crystal; space group; functional; remark; result
tetragonal Au; I4/mmm; DFT-r2SCAN; -; formation energy 0.0 eV/atom
monoclinic Ba2SrNpO6; P21/c; DFT-r2SCAN; -; electron mass (at 17° from the normal to the bc plane) 22 m_e
tetragonal LiAgF5; I-4; DFT-r2SCAN; -; "reflectance (450 nm) 37 %; reflectance (550 nm) 41 %; reflectance (633 nm) 42 %; reflectance (650 nm) 41 %"
tetragonal TaCu5Zn4; P4/mmm; DFT-r2SCAN; -; "wavelength (dip in reflectance) 460 nm; reflectance (dip in reflectance) 37 %"
SiO2/MoTi interface; -; r2SCAN with HSE06 band edges; "a learned potential made the glass; doubtful"; hole barrier 5.37 eV
Tl2TbHoSe4; P2/m; r2SCAN+rVV10; -; distance to the next valence band 0.99 eV
monoclinic CsDy(C2O4)(SO4)·H2O; P21/c; r2SCAN+rVV10; -; elastic constant (C46) -0.7 GPa
rhombohedral Fe3Ni5; R-3m; DFT-r2SCAN; -; "density of states within about 0.2 eV of the Fermi level 0.827 states/eV per atom; spin polarisation near the Fermi level -66.54 %; largest spin moment on one atom 2.923 μB"